First-principles data

According to r²SCAN, orthorhombic ThCoB4 [Cmmm] has a conventional cell volume of 254.2 Å³ and a number of formula units Z of 4. According to r²SCAN, rhombohedral ScCu3ZnIn [R3m] has a conventional cell volume (hexagonal axes, 18 atoms) of 267.8 Å³. At the r²SCAN level, CaAlSiO4F [C2/c] shows a conventional cell volume of 344.3 Å³ and a number of atoms in the cell of 32. At the r²SCAN level, Sc4AgAl3 [Pmmm] shows a conventional cell volume of 156.2 Å³ and a number of formula units Z of 1.